Computed values

## ScZr2Ru4Ga [R-3m]
r²SCAN results
closest Zr–Ru contact distance: 2.65 Å
closest Ru–Ga contact distance: 2.69 Å
closest Sc–Ru contact distance: 2.73 Å

## LiIn2NpCl6 [C2/m]
r²SCAN+U results
closest Li–Cl contact distance: 2.55 Å
closest Np–Cl contact distance: 2.73 Å
closest In–Cl contact distance: 3.20 Å

## Li4Pt3Si [R32]
r²SCAN results
closest Pt–Si contact distance: 2.38 Å
closest Li–Pt contact distance: 2.55 Å
shortest Li–Li distance: 2.59 Å

## C10H22Cl6Ga2Se2 [P-1]
r²SCAN+rVV10 results
closest C–H contact distance: 1.09 Å
closest C–Se contact distance: 1.98 Å
closest Ga–Cl contact distance: 2.16 Å